First-principles data

We ran HSE06 on monoclinic CsRbAg₆Te₄ (C2/m) ([001] axis strained uniaxially by -0.8%) and found that its computed VBM–CBM gap is 2.70 eV.
We ran r2SCAN+rVV10 on a random alloy of Pb0.5La0.5Te (Fm-3m) (remark: The cell didn't keep the structure that is given, since its atoms moved up to 1.4 Å from their sites, so its values are those of a distorted form) and found that its ⟨Pb–Te⟩ bond length is 3.39 Å and its ⟨La–Te⟩ bond length is 3.31 Å.
When R3̄ MgTiO₃ (0001) deposited on P6₃/mmc WSe₂ (0001) is calculated with r2SCAN+rVV10 with HSE06 band edges, the VBM of MgTiO₃ relative to WSe₂ is -1.49 eV and the CBM of MgTiO₃ relative to WSe₂ is 2.37 eV.
We ran r²SCAN on monoclinic Ti₂NiAs (P2₁/m) and found that its avg. Bader vol. (Ti) is 10.6 Å^3, its avg. Bader vol. (Ni) is 17.1 Å^3 and its avg. Bader vol. (As) is 21.0 Å^3.
We ran r²SCAN on tetragonal Mn₂NiSi (I4̄m2) and found that its σ_abs/V for a small spherical nanoparticle in water at λ = 400–700 nm is 12 μm²/μm³ and its σ_abs/V for a small spherical nanoparticle in water at λ = 700–1350 nm is 3.9 μm²/μm³.
When the Mg 2p core level of Mg2Au (Pnma) (reference: magnesium, in space group 194) is calculated with r²SCAN, the EB referred to the Fermi level is 49.54 eV, the core-level shift is 0.04 eV, the initial-state contribution to the core-level shift is -0.25 eV and the BE shift due to core-hole screening is 0.29 eV.
When cubic Cs₄NaMn₃Br₁₂ (Im3̄m) is calculated with r2SCAN+U+rVV10, the volume is 31.4 Å3/atom.
We ran r2SCAN shifted to the HSE06 gap on RbLiPa2S5 (I4/mcm) and found that its n∞ is 3.36, its ε∞ is 11.3, its optical constant n at 589 nm is 2.06, its Δn (long-wavelength limit) is 1.327, its Δn at 589 nm is 0.680 and its direct absorption onset at α = 1 μm⁻¹ is 0.84 eV.
We ran r²SCAN on BaCu5GaP2 (P4/mmm) and found that its ρλ figure of merit along the worst transport axis is 27.7 ×10⁻¹⁶ Ω m².
When trigonal SrLaCu₂Sb₂ (P3̄m1) is calculated with r2SCAN+rVV10, the density of states at the Fermi level with spin-orbit coupling is 0.38 per eV per atom.
We ran r2SCAN+rVV10 on rhombohedral LiFeSn₂O₆ (R3) (remark: not the ground state) and found that its hole eff. mass (directional harmonic avg.) is 1.903 m_0 and its largest local spin magnetic moment μ_spin is 4.058 Bohr magnetons.
We ran r²SCAN on orthorhombic ScMg₂Ag (Cmcm) and found that its bare Drude plasma energy is 3.72 eV, its minimum principal-axis bare plasma energy ħω_p,min is 3.65 eV, its lowest plasmon frequency is 10.89 eV, its −ε′/ε″ (633 nm) is 0.87, its fraction of incident sunlight absorbed by an opaque specimen is 34 % and its T_vis of a 10 nm film is 35 %.
When CsLiPaCl6 (P-31c) is calculated with r2SCAN+rVV10 shifted to the HSE06 gap, the direct absorption onset at α = 1 μm⁻¹ is 4.87 eV, the computed absorption threshold measured from the band-gap energy is 1.40 eV, the direct absorption onset at α = 10 μm⁻¹ is 6.71 eV, the α_direct at λ = 589 nm is 0.00 per μm and the limiting efficiency of a 0.5-micrometre-thick solar cell based on the direct absorption spectrum is 0.2 %.
When monoclinic SrGaO₂Cl (C2/m) is calculated with r²SCAN, the electric field gradient (EFG) Vzz at strontium nuclei is 4.04 ×10²¹ V/m², the asymmetry parameter η of the Sr EFG tensor is 0.40, the Sr quadrupolar coupling magnitude is 29.8 MHz, the highest nuclear quadrupole resonance frequency of strontium is 4.90 MHz, the electric field gradient (EFG) Vzz at gallium nuclei is -8.82 ×10²¹ V/m² and the asymmetry parameter η of the Ga EFG tensor is 0.03.
When trigonal TiAlN₂ (P3m1) is calculated with PET-OMat-S (machine-learned potential), the volume is 11.5 Å3/atom.
When tetragonal Ti₂VGaC (P4/mmm) is calculated with r²SCAN, the electric field gradient (EFG) Vzz at carbon nuclei is -0.70 ×10²¹ V/m² and the asymmetry parameter η of the C EFG tensor is 0.00.
We ran HSE03 on the (110) surface of Ti2VSn (P4/mmm) (7.0 Å film) and found that its electronic density of states near the Fermi level (within about 0.2 eV) is 0.841 states/eV per atom.
We ran r2SCAN+rVV10 with HSE06 band edges on Si on As's site in BaGe2As2 (P42mc) (in the growth that favours it most) and found that its E_form at the VBM (q = +1) is 2.29 eV, its E_form at the VBM (q = 0) is 1.59 eV and its E_form at the VBM (q = -1) is 1.69 eV.
When orthorhombic NbV₃Se₂S₆ (Pmm2) is calculated with r2SCAN+rVV10, the stiffness matrix element C44 is 9.5 GPa, the stiffness matrix element C55 is 57.2 GPa and the stiffness matrix element C66 is 8.8 GPa.
We ran r²SCAN on cubic TiFeNiSn (F4̄3m) and found that its net magnetization is 0.00 μB/atom.
We ran r²SCAN on Sc4HfP5 (Immm) and found that its electric field gradient (EFG) Vzz at hafnium nuclei is -3.95 ×10²¹ V/m², its asymmetry parameter η of the Hf EFG tensor is 0.96, its Hf quadrupolar coupling magnitude is 322 MHz and its highest nuclear quadrupole resonance frequency of hafnium is 62.1 MHz.
When PdPoBr2 (P21/m) is calculated with r2SCAN+rVV10, the CBM effective mass is 0.54 m_0.
When tetragonal Bi₂CuO₄ (I4/mmm) is calculated with r²SCAN, the formation energy is -1.05 eV atom⁻¹.
We ran r2SCAN+rVV10 on monoclinic Ba₄SiTeI₂ (P2/m) and found that its Re(ε) at 633 nm is 6.0 and its imaginary dielectric function ε2(633 nm) is 3.0.